First-principles data

[a test of r2SCAN's magnetic order (no splitting calculated)] Ni2SiO4 (Fd-3m) (remark: not an altermagnet): HSE06 mean altermagnetic band splitting = 0.000 eV
[a test of r2SCAN's magnetic order (no splitting calculated)] gadolinium disilicate (P2_1/c) (remark: not an altermagnet, but too close in energy to one to be ranked): HSE06 mean altermagnetic band splitting = 0.000 eV
[DFT-HSE06] Y2CuO4 (Cmce): HSE06 mean altermagnetic band splitting = 0.013 eV
[a test of r2SCAN's magnetic order (no splitting calculated)] ferric selenide (Imm2): HSE06 mean altermagnetic band splitting = 0.000 eV
[a test of r2SCAN+U's magnetic order (no splitting calculated)] Ni5Cu2O8 (I4/m) (remark: not an altermagnet): HSE06 mean altermagnetic band splitting = 0.000 eV